Calculated properties

We ran r²SCAN on GdPaO4 [I4_1/amd] and found that its conventional cell volume is 315.6 Å³ and its number of formula units Z is 4.
When Ti2Zn [R3m] is calculated with r2SCAN+D4, the conventional cell volume (hexagonal axes) is 147.8 Å³ and the number of atoms in the cell is 9.
When CdGdNiGe2 [F222] is calculated with SevenNet-l3i5 (machine-learned potential), the conventional cell volume (20 atoms) is 383.0 Å³.
When C54 TiSi2 is calculated with GGA-PBE, the conventional cell volume (24 atoms) is 340.0 Å³ and the volume per atom is 14.17 Å³.
We ran GGA-PBE on GeSe2 [I-42d] and found that its conventional cell volume (Z = 4) is 352.4 Å³.
When Tl2TiBr6 [C2/m] is calculated with GGA-PBEsol, the conventional cell volume is 530.4 Å³ and the number of atoms in the cell is 18.
We ran r2SCAN+U on CsGaVF6 [P312] and found that its conventional cell volume is 162.6 Å³ and its number of atoms in the cell is 9.
We ran LDA on Zr5C2As3 [R-3m] and found that its conventional cell volume (hexagonal axes, Z = 3) is 490.4 Å³ and its volume per atom is 16.35 Å³.
We ran r²SCAN on Ba3SrCa4Si4 [Pm] and found that its conventional cell volume is 389.4 Å³, its number of formula units Z is 1 and its volume per atom is 32.45 Å³.
We ran EAM (force field) on FeCoNi [P3m1] and found that its conventional cell volume is 33.50 Å³ and its number of formula units Z is 1.
We ran GGA-PBEsol on BaCu2Se2 [I4_1/amd] and found that its conventional cell volume (Z = 4) is 536.1 Å³ and its volume per atom is 26.80 Å³.
When AlNb2W3 [P4/mmm] is calculated with GGA-PBEsol, the conventional cell volume is 96.67 Å³, the number of formula units Z is 1 and the volume per atom is 16.11 Å³.